formula & symmetry & method & result \\
\hline
Co$_{2}$CaO$_{4}$ & P2/m & DFT (r2SCAN) & volume of the conventional unit cell (Z = 1) 74.06 Å³; volume per atom 10.58 Å³ \\
germanium disulfide & P4$_{2}$/mnm & SOGGA11 & volume of the conventional unit cell 123.5 Å³; number of atoms in the cell 6 \\
AgK$_{2}$Rb$_{3}$Br$_{6}$ & C2/m & r2SCAN+rVV10 & volume of the conventional unit cell 837.1 Å³; number of formula units Z 2; volume per atom 34.88 Å³ \\
Al$_{2}$Cu$_{4}$Ni & Cm & SevenNet-0 (machine-learned potential) & volume of the conventional unit cell 172.2 Å³; number of formula units Z 2 \\